monoclinic ThB2O5 (C2/c, monoclinic), 300 K / DFT (r2SCAN) / phonon frequency below which 50% of the heat is carried: 46 cm^-1
Ti7Cl16 (P21/c) / r²SCAN+U / bulk modulus B: 15 GPa
triclinic C16H10CdN6S2 (P-1, triclinic) / r²SCAN+rVV10 (remark: without LO-TO splitting) / highest optical phonon frequency at Γ: 3206 cm^-1
orthorhombic GaPd3 (Cmcm, orthorhombic) / DFT (r2SCAN) / mean Bader charge on palladium atoms: -0.23 e / mean Bader charge on gallium atoms: 0.69 e
orthorhombic Sr(OH)2 (strontium hydroxide) (Pnma, orthorhombic) / r²SCAN shifted to the HSE06 gap / refractive index extrapolated to infinite wavelength: 1.60 / ε_inf: 2.56 / refractive index at 589 nm: 1.61 / birefringence Δn at long wavelengths: 0.014 / optical birefringence at 589 nm: 0.016 / Abbe coefficient: 60 [experiment: refractive index 1.61 (at 589 nm, greatest principal value)]
orthorhombic Ga3AuCa2 (Fmmm, orthorhombic) / DFT (r2SCAN) / ΔHf: -0.7 eV per atom
amorphous Si63H19N18 at 2.310 g/cm³ / r²SCAN+rVV10 (remark: a learned potential made the glass) / calculated pressure: 1.4 GPa
orthorhombic In5Sr (Cmmm, orthorhombic) / DFT (r2SCAN) / shear modulus μ: 11.9 GPa / Young's modulus: 32.4 GPa / Poisson's ratio ν: 0.36 / mass per unit volume: 6.62 g cm⁻³ / modulus of hydrostatic compression: 37.9 GPa / universal elastic anisotropy index: 2.3